Calculated properties

When HgBeSe2 in I-42d (light: 638, lifetime: 1, gap: HSE06, bands: semilocal) is calculated with a photovoltaic cell's simulation (drift-diffusion, with HSE06's gap and AMSET on r²SCAN's bands), the power conversion efficiency under 638 nm laser illumination is 41.7 %, the V_oc under 638 nm laser irradiation is 1.38 V, the zero-bias spectral responsivity (SR) at a laser wavelength of 638 nm is 389 mA/W and the PV cell fill factor under monochromatic laser light at 638 nm is 78 %.